compound & symmetry & system & theory & remark & result \\
\hline
Mo3 Na2 O12 Zr1 & C2/c & - & r2SCAN shifted to the HSE06 gap & - & E_onset (direct absorption, α = 1/μm) 4.25 eV; calculated energy difference ΔE (absorption onset minus band gap) 0.07 eV; E_onset (direct absorption, α = 10/μm) 4.68 eV; absorption coefficient at 589 nm from direct transitions 0.00 per μm; theoretical maximum power conversion efficiency of a 0.5 μm thick solar cell from direct absorption 0.0 % \\
In3 Te1 & Pmmn & - & r2SCAN+rVV10 & - & interband contribution to ε2 at 3 eV 15; interband contribution to ε2 at 5 eV 3.7 \\
B1 In1 Ta2 & P63/mmc & - & r2SCAN meta-GGA & - & total DOS at the Fermi energy calculated with SOC 0.24 per eV per atom \\
B1 Pd5 & P21/c & - & PBEsol+DMFT at 600 K with a fixed double counting, paramagnetic & - & DMFT gap in the paramagnetic phase 0.0 eV; m*/m_band (DMFT) 1.05; DMFT Sommerfeld coefficient Cel/T per formula unit 4.5 mJ/(mol K²); max. local √⟨m_z²⟩ (DMFT) 0.76 μB; largest long-lived local moment along one axis in paramagnetic DMFT 0.02 μB \\
ZnSc2O4 spinel & - & - & r2SCAN meta-GGA & - & E_f -3.18 eV per atom \\
Cs4AuLiAs2 & C2/m & - & AM05 & - & calculated minimum direct energy gap 1.081 eV \\
Ni4Zn3Ge & Fmmm & - & OFR2 & - & calculated band gap Eg 0.00 eV \\
P63/mmc Li3As(0001) on P63/m Si3N4(0001), fit 2 & - & - & r2SCAN+rVV10 with HSE06 band edges & - & VBM of the film relative to the substrate 0.735 eV; CBM of the film relative to the substrate -3.97 eV \\
Br6 Fr1 Mo1 & C2/c & - & r2SCAN+U+rVV10 & - & E_f -0.90 eV per atom \\
Cr1 Si1 Te4 & C2/m & - & r2SCAN+rVV10 & - & centre of gravity of the occupied Te 5p states with respect to the Fermi energy -2.62 eV \\
Fe2 O1 Se2 Sr1 & Pmmn & - & r2SCAN meta-GGA & - & mean-field ordering temperature 467 K; Curie-Weiss temperature θCW -348 K \\
Ge2 Ta1 V1 Zr2 & Immm & - & r2SCAN meta-GGA & - & D(E) averaged from about 0.4 eV below to about 0.4 eV above EF 0.511 states/eV per atom \\
BiIrS & P213 & - & r2SCAN meta-GGA & signs depend on the cell's orientation & second-harmonic generation coefficient d14 -99.0 pm/V \\
Al9 La1 Ni3 & R32 & - & r2SCAN meta-GGA & - & V/N 16.5 A^3/atom \\
Mg6 Si1 Sn2 & Immm & T/K = 600 & r2SCAN meta-GGA & - & lattice thermal conductivity 2.4 W m⁻¹ K⁻¹; monoisotopic lattice thermal conductivity 2.4 W m⁻¹ K⁻¹; κ_lat (grain size 100 nm) 1.8 W m⁻¹ K⁻¹; lattice thermal diffusivity αL 1.4 mm²/s; CV 1.68 MJ/(m³ K); anharmonic linewidth/frequency (heat-capacity-weighted, %) 3.3 \\
Cl6 Mn1 Rb1 Se1 & P1 & - & HSE06 hybrid DFT & - & calculated Eg^dir 1.38 eV \\